PET-OMAD-S (machine-learned potential) run on CdZn₃Se₄ (Cm) finished: lowest q = 0 optical phonon frequency ν_opt (minus sign if imaginary) = 39.38 cm-1, isotropically averaged linear thermal expansion coefficient (TEC) at room temperature = 6.690 ppm/K, overall Grueneisen parameter (T = 300 K) = 0.706, constant-pressure heat capacity at room temperature = 191.20 J/(mol K), entropy (298.15 K) = 308.16 J/(mol K)
GGA-PBEsol run on In3GaAs4 (P-4m2) finished: lowest q = 0 optical phonon frequency ν_opt (minus sign if imaginary) = 47.91 cm-1, isotropically averaged linear thermal expansion coefficient (TEC) at room temperature = 5.564 ppm/K, overall Grueneisen parameter (T = 300 K) = 0.660, constant-pressure heat capacity at room temperature = 190.16 J/(mol K), entropy (298.15 K) = 302.40 J/(mol K)
PET-OMAD-S (machine-learned potential) run on Cu₃Ni (P-6m2) finished: lowest q = 0 optical phonon frequency ν_opt (minus sign if imaginary) = 80.05 cm-1, isotropically averaged linear thermal expansion coefficient (TEC) at room temperature = 14.02 ppm/K, linear thermal expansion coefficient perpendicular to the c axis at room temperature = 12.80 ppm/K, linear expansion coefficient α∥c at room temperature = 16.44 ppm/K, overall Grueneisen parameter (T = 300 K) = 2.008, constant-pressure heat capacity at room temperature = 95.60 J/(mol K)
GGA-PBEsol run on MgPt (P-6m2) finished: lowest q = 0 optical phonon frequency ν_opt (minus sign if imaginary) = 174.3 cm-1, isotropically averaged linear thermal expansion coefficient (TEC) at room temperature = 14.55 ppm/K, linear thermal expansion coefficient perpendicular to the c axis at room temperature = 20.47 ppm/K, linear expansion coefficient α∥c at room temperature = 2.700 ppm/K, overall Grueneisen parameter (T = 300 K) = 2.372, constant-pressure heat capacity at room temperature = 48.18 J/(mol K)